Within r²SCAN, ScRuB2 (Pnma) is found to have an unscreened Drude plasma frequency ħω_p of 2.09 eV, a minimum unscreened plasma energy over polarizations of 1.96 eV, a lowest plasmon excitation energy of 21.16 eV, a fraction of incident sunlight absorbed by an opaque specimen of 48 %, a T_vis of a 10 nm film of 23 % and a hyperbolic window width of 0.00 eV.